{"compound": "YSc2InC", "space_group": "P4/mmm", "method": "r²SCAN", "mass density [g/cm3]": 4.962, "average nearest-neighbor distance ⟨dNN⟩ [Å]": 2.511, "a [Å]": 4.587, "cell parameter along the c axis [Å]": 4.861, "average distance from the In site to its 12 nearest neighbors [Å]": 3.309}